AuRuLa2 in P2/m, no. 10; r²SCAN; field gradient Vzz (La): 7.10 ×10²¹ V/m²; quadrupole coupling size (La): 35.4 MHz; highest NQR line (La): 7.55 MHz; field gradient Vzz (Ru): -12.1 ×10²¹ V/m²; field gradient's asymmetry (Ru): 0.16
ordered Zr0.5Ti0.5Mn2 in R3m, no. 160; r²SCAN; elastic constant (C11): 199 GPa; elastic constant (C12): 10.8 GPa; elastic constant (C13): 13.6 GPa; elastic constant (C33): 178 GPa; elastic constant (C44): 72.2 GPa; elastic constant (C14): 4.1 GPa
Mg6SeS5 in C2/m, at 600 K; r²SCAN; frequency below which heat is carried (50%): 65 cm-1; frequency below which heat is carried (90%): 209 cm-1
C4H8O2S2 in P21/c, no. 14; HSE06; calculated least direct gap: 5.85 eV; calculated band gap with spin-orbit coupling: 5.70 eV